Task: estimate the r2SCAN+rVV10 result for tetragonal NbTeF2 [P4/mmm] (remark: doubtful: the pseudopotential, basis or grid may have caused an error).
Answer: cell volume 90.87 Å³ and number of atoms in the cell 4

Q: What does HSE06 hybrid DFT give for orthorhombic TaCuNa2Se4 [I222]?
A: The conventional cell volume is 506.1 Å³ and the number of atoms in the cell is 16.

Task: estimate the LAK result for orthorhombic SnGeSe4 [Cmmm].
Answer: cell volume (12 atoms) 325.1 Å³

Q: What does r2SCAN+rVV10 give for monoclinic As2Se3?
A: The unit cell volume (20 atoms) is 523.0 Å³ and the volume per atom is 26.15 Å³.

Task: estimate the PET-OMAD-S+D3(BJ) (machine-learned potential) result for hexagonal Ca3Sr3As4P2 [P-62m].
Answer: cell volume (Z = 1) 309.3 Å³

Q: What does PBEsol+D3 give for orthorhombic SnCN2H5Br3 [Amm2]?
A: The conventional cell volume is 394.3 Å³, the number of formula units Z is 2 and the volume per atom is 16.43 Å³.

Q: What does r2SCAN meta-GGA give for hexagonal Mo3Ge2 [P63/mmc]?
A: The unit cell volume is 157.0 Å³ and the number of atoms in the cell is 10.

Q: What does r2SCAN meta-GGA give for orthorhombic SnInHf [Cmcm]?
A: The volume of the unit cell (12 atoms) is 266.7 Å³ and the volume per atom is 22.22 Å³.